DFT results

intermetallic ScMg4Zn7 in #156 was studied in r2SCAN, where its width of hyperbolic range equals 0.00 eV and its mean interband ε2 from 800 to 2500 nm equals 70.
Within BEEF-vdW, the thallium silver selenide TlAgSe in #129 (remark: without LO-TO splitting) is found to have a highest zone-center phonon of 126 cm-1.
ordered GeSe0.25Te0.75 in #6 (uniaxial strain ∥ [100]: +0.8%) was studied in evGW0@r2SCAN, where its calculated band gap equals 0.2 eV.
the barium platinum copper antimonide BaPtCuSb2 in #129 was studied in r2SCAN, where its bulk modulus equals 77 GPa.
intermetallic Ir3ZnIn2 in #123 was studied in r2SCAN, where its nearest neighbours (Ir–Zn) equals 2.65 Å and its nearest neighbours (Ir–In) equals 2.76 Å.
Within r2SCAN, intermetallic La2Ni2Cu3 in #12 is found to have a unscreened plasma energy of free electrons of 3.42 eV, a least unscreened plasma energy over polarisations of 2.60 eV, a lowest plasmon of 11.09 eV, a plasmonic quality −ε1/ε2 at 633 nm of 0.25, a sunlight absorbed by an opaque piece of 39 % and a daylight through a 10 nm film of 26 %.
Within r2SCAN+DMFT at 600 K with U = 6.9 eV and a fixed double counting, paramagnetic, K2Ba3Fe8Co2As10 in #12 (u: 6.9, double counting: fixed, bands: r2scan, kelvin: 600) is found to have a paramagnet's gap by DMFT of 0.0 eV, a paramagnet's largest lasting local moment along one axis by DMFT of 1.00 μB and a largest instantaneous local moment along one axis by DMFT of 2.12 μB.
titanium orthosilicate (001) in #113 (17.1 Å thick) was studied in TASK, where its surface ionization energy equals 5.0 eV.
the rubidium plutonium oxide RbPu4O12 in #12 was studied in r2SCAN, where its magnetic moment equals 0.5 μB/atom.
Within r2SCAN, PbMo6Se8 Chevrel phase is found to have an elastic constant (C11) of 78.6 GPa, an elastic constant (C12) of 50.2 GPa, an elastic constant (C13) of 41.2 GPa, an elastic constant (C33) of 170 GPa, an elastic constant (C44) of 25.9 GPa and an elastic constant (C14) of 4.0 GPa.
CuAg4 in I4/mmm was studied in r2SCAN, where its colour CIELAB (L*) equals 95, its colour CIELAB (a*) equals 0.00, its colour CIELAB (b*) equals 17 and its colour CIELAB (C*) equals 17.
The (20-1) surface of rhodium bismuth sulfide Rh7Bi4S4 in #12 (terminated by 2 Rh over Bi) was studied in r2SCAN, where its work function equals 4.1 eV.